With r2SCAN, harmonic, we obtain for Ba2Sc8Ni7Sb8S2 in P-4m2 a ratio of the frequencies just above and just below the lowest phonon gap in r2SCAN (1 for a gapless spectrum) of 1, a DFT-r2SCAN zero point energy of 31.9 meV/atom and a r²SCAN-calculated S_vib at 298 K of 869 J/(mol K).
Calculations on Zr2Co3Al in P63/mmc with r2SCAN meta-GGA yield a hull distance of 117 meV/atom, a cohesive energy of 5.19 eV per atom, a density of states at the Fermi level of 0.75 per eV per atom, a band-structure Sommerfeld coefficient γ_band of 10.68 mJ/(mol K²) and a mass per unit volume of 7.37 g cm⁻³.
Calculations on La2MnCuAs2O2 in P-4m2 with r2SCAN meta-GGA yield a hull distance of 0.0 meV/atom, a cohesive energy of 5.37 eV per atom, a density of states at the Fermi level of 0.23 per eV per atom, a band-structure Sommerfeld coefficient γ_band of 4.40 mJ/(mol K²) and a mass per unit volume of 6.43 g cm⁻³.
Calculations on FeB-type titanium monosilicide (TiSi) with r2SCAN meta-GGA yield a hull distance of 0.0 meV/atom, a cohesive energy of 5.47 eV per atom, a density of states at the Fermi level of 0.24 per eV per atom, a band-structure Sommerfeld coefficient γ_band of 1.16 mJ/(mol K²) and a mass per unit volume of 4.28 g cm⁻³. As measured, it has a density of 4.34 g/cm³ (orthorhombic, printed as specific gravity).
With r2SCAN meta-GGA, we obtain for Mn3Pd4Ga in I4/mmm a hull distance of 17 meV/atom, a cohesive energy of 4.17 eV per atom, a density of states at the Fermi level of 0.30 per eV per atom, a band-structure Sommerfeld coefficient γ_band of 5.60 mJ/(mol K²) and a mass per unit volume of 9.32 g cm⁻³.
Calculations on Cu2CdSnTeSe3 in Cm with r2SCAN+rVV10 yield a hull distance of 21 meV/atom, a cohesive energy of 3.34 eV per atom, a density of states at the Fermi level of 0.004 per eV per atom, a band-structure Sommerfeld coefficient γ_band of 0.072 mJ/(mol K²), a mass per unit volume of 5.88 g cm⁻³ and a ΔEf with SOC of -0.373 eV per atom.
Calculations on D019 Fe3Ge in P63/mmc with r2SCAN meta-GGA yield a CV,m at 50 K of 20.4 J/(mol K), a CV,m at 100 K of 57.6 J/(mol K), a CV,m at 200 K of 85.6 J/(mol K), a CV,m at 298 K of 92.8 J/(mol K), a CV,m at 600 K of 98.0 J/(mol K) and a CV,m at 1000 K of 99.2 J/(mol K).
Calculations on copper dialuminide (CuAl2) in I4_1/amd with r2SCAN meta-GGA yield a hull distance of 120 meV/atom, a cohesive energy of 3.78 eV per atom, a density of states at the Fermi level of 0.30 per eV per atom, a band-structure Sommerfeld coefficient γ_band of 2.16 mJ/(mol K²) and a mass per unit volume of 4.39 g cm⁻³. When CuAl2 (C16, I4/mcm) is measured, the density is 4.357 g/cm³.
With r2SCAN meta-GGA, we obtain for Y3Ir2Ga in P4/mmm a hull distance of 79 meV/atom, a cohesive energy of 5.71 eV per atom, a density of states at the Fermi level of 0.42 per eV per atom, a band-structure Sommerfeld coefficient γ_band of 6.00 mJ/(mol K²), a mass per unit volume of 9.55 g cm⁻³ and a ΔEf with SOC of -0.787 eV per atom.
Calculations on La2Si3O9 in P6_3/m with r2SCAN, harmonic yield a ratio of the frequencies just above and just below the lowest phonon gap in r2SCAN (1 for a gapless spectrum) of 1.03, a DFT-r2SCAN zero point energy of 84.7 meV/atom and a r²SCAN-calculated S_vib at 298 K of 253 J/(mol K).
With PBEsol+DMFT, we obtain for TiNi3Al5 in Imm2 a Sommerfeld parameter γ of 12.555 mJ/(mol K²).
With r2SCAN+rVV10, we obtain for amorphous 46B2O3·29.2SiO2·24.8MgO (remark: a learned potential made the glass) a lattice vibrational entropy at room temperature of 1.62 k_B per atom and a zero-point energy of 117 meV/atom.
Calculations on Cu6Mn13Al5Te24 in C222 with r2SCAN+rVV10, quasi-harmonic to first order, at constant pressure, with the electrons' part, if any yield a heat capacity at constant pressure at room temperature (r2SCAN) of 1147 J/(mol K).
Calculations on Ag5Zn4Ga2 in C2/m with r2SCAN meta-GGA yield a hull distance of 57 meV/atom, a cohesive energy of 2.34 eV per atom, a density of states at the Fermi level of 0.24 per eV per atom, a band-structure Sommerfeld coefficient γ_band of 6.4 mJ/(mol K²) and a mass per unit volume of 8.92 g cm⁻³.
Calculations on La2YSb3 in P-3m1 with r2SCAN+rVV10 yield a hull distance of 6 meV/atom, a cohesive energy of 5.01 eV per atom, a density of states at the Fermi level of 0.10 per eV per atom, a band-structure Sommerfeld coefficient γ_band of 1.32 mJ/(mol K²), a mass per unit volume of 6.14 g cm⁻³ and a ΔEf with SOC of -1.479 eV per atom.
With r2SCAN meta-GGA, we obtain for LaOs2Al2B in P4/mmm a hull distance of 0.0 meV/atom, a cohesive energy of 6.18 eV per atom, a density of states at the Fermi level of 0.31 per eV per atom, a band-structure Sommerfeld coefficient γ_band of 4.38 mJ/(mol K²), a mass per unit volume of 9.58 g cm⁻³ and a ΔEf with SOC of -0.574 eV per atom.
With r2SCAN meta-GGA, we obtain for MgAgZn2 in P4mm a hull distance of 71 meV/atom, a cohesive energy of 1.95 eV per atom, a density of states at the Fermi level of 0.22 per eV per atom, a band-structure Sommerfeld coefficient γ_band of 2.08 mJ/(mol K²) and a mass per unit volume of 6.75 g cm⁻³.
Calculations on SrAu2Al2 in I4/mmm with r2SCAN meta-GGA yield a hull distance of 88 meV/atom, a cohesive energy of 3.78 eV per atom, a density of states at the Fermi level of 0.47 per eV per atom, a band-structure Sommerfeld coefficient γ_band of 5.55 mJ/(mol K²), a mass per unit volume of 8.17 g cm⁻³ and a ΔEf with SOC of -0.632 eV per atom.
With PBEsol+DMFT, we obtain for a ZrTiPd(110) slab in I4mm (11.2 Å thick layer) a Sommerfeld parameter γ of 7.455 mJ/(mol K²).
With PBEsol+DMFT, we obtain for Ni4Se3O in I-42m a Sommerfeld parameter γ of 33.488 mJ/(mol K²).
With r2SCAN+rVV10, we obtain for RbCH4 in Pnma a hull distance of 64 meV/atom, a cohesive energy of 3.17 eV per atom, a density of states at the Fermi level of 0.15 per eV per atom, a band-structure Sommerfeld coefficient γ_band of 2.16 mJ/(mol K²) and a mass per unit volume of 1.19 g cm⁻³.
With r2SCAN meta-GGA, we obtain for MgGaAl in P-6m2 a hull distance of 75 meV/atom, a cohesive energy of 2.76 eV per atom, a density of states at the Fermi level of 0.32 per eV per atom, a band-structure Sommerfeld coefficient γ_band of 2.25 mJ/(mol K²) and a mass per unit volume of 3.71 g cm⁻³.
With PBEsol+DMFT, we obtain for ferric selenide (Fe2Se3) in R-3 a Sommerfeld parameter γ of 34.735 mJ/(mol K²).
Calculations on PdNiAuIn in Pmmm with PBEsol+DMFT (remark: doubtful: the k-mesh, or the interpolation on it, may be too coarse) yield a Sommerfeld parameter γ of 3.184 mJ/(mol K²).
With r2SCAN+U, we obtain for Fe(SeO4)F in C2/c a S_vib(50 K) of 10.5 J/(mol K), a S_vib(100 K) of 37.1 J/(mol K), a S_vib(200 K) of 93.1 J/(mol K), a S_vib(298 K) of 140.0 J/(mol K), a S_vib(600 K) of 242.2 J/(mol K) and a S_vib(1000 K) of 326.2 J/(mol K).
With r2SCAN meta-GGA, we obtain for Pt5Ag2ZnB2 in P4/mbm a hull distance of 52 meV/atom, a cohesive energy of 5.05 eV per atom, a density of states at the Fermi level of 0.27 per eV per atom, a band-structure Sommerfeld coefficient γ_band of 6.4 mJ/(mol K²), a mass per unit volume of 15.37 g cm⁻³ and a ΔEf with SOC of -0.223 eV per atom.
With r2SCAN meta-GGA, we obtain for Sc3Ni2Ru in P4/mmm a hull distance of 5 meV/atom, a cohesive energy of 5.15 eV per atom, a density of states at the Fermi level of 0.59 per eV per atom, a band-structure Sommerfeld coefficient γ_band of 8.28 mJ/(mol K²) and a mass per unit volume of 6.18 g cm⁻³.
With r2SCAN meta-GGA, we obtain for SmAu2Si2 in I4/mmm (remark: 4f levels left out) a hull distance of 0.0 meV/atom, a density of states at the Fermi level of 0.24 per eV per atom, a band-structure Sommerfeld coefficient γ_band of 2.75 mJ/(mol K²), a mass per unit volume of 10.67 g cm⁻³ and a ΔEf with SOC of -0.644 eV per atom.
Calculations on ZrCoGe in P4/nmm with PBEsol+DMFT yield a Sommerfeld parameter γ of 8.658 mJ/(mol K²).
With PBEsol+DMFT, we obtain for Ti2Mn in I4/mmm a Sommerfeld parameter γ of 13.464 mJ/(mol K²).
With PBEsol, harmonic, at constant volume, we obtain for perovskite lanthanum hafnium oxynitride (LaHfO2N) an isochoric heat capacity at T = 298 K from harmonic lattice dynamics (DFT-PBEsol) of 102.0 J/(mol K).
Calculations on NbFeRuAl in F-43m with r2SCAN meta-GGA yield a S_vib(50 K) of 2.8 J/(mol K), a S_vib(100 K) of 19.6 J/(mol K), a S_vib(200 K) of 62.4 J/(mol K), a S_vib(298 K) of 95.6 J/(mol K), a S_vib(600 K) of 161.2 J/(mol K) and a S_vib(1000 K) of 211.2 J/(mol K).